Computed values

- C15 LuRh2: DFT-PBE unit cell volume 418.1 Å³, number of formula units Z 8
- monoclinic CoZn5 (space group #8): DFT (r2SCAN) unit cell volume 158.4 Å³, number of atoms in the cell 12